Calculated properties

At the r2SCAN level, the (100) cubic Pr3CdN surface in Pm-3m shows a surface formation energy of 0.86 J/m^2. At the PET-MAD-S 1.6 (machine-learned potential) level, the (110) monoclinic Rh7Al3 surface in C2/m (7.8 Å thick layer) shows a surface formation energy of 2.34 J/m^2. At the r²SCAN+rVV10 level, the (11-23) surface of KNaCl2 in R-3m shows a surface formation energy of 0.38 J/m^2. At the PET-MAD-S 1.6 (machine-learned potential) level, the (10-10) hexagonal La3AuGa3Ge2 surface in P-62m (12.6 Å thick layer) shows a surface formation energy of 0.82 J/m^2.